DFT results

According to B3LYP, beta-PbO2 (-1.5% [100] uniaxial strain) has a strain energy E_s of 0.365 meV/atom and a uniaxial stress (+ tensile, − compressive) of -0.809 GPa. At the DFT (PBEsol) level, t-LaNbO4 (-3% [001] uniaxial strain) shows a strain energy E_s of 5.257 meV/atom and a uniaxial stress (+ tensile, − compressive) of -4.102 GPa.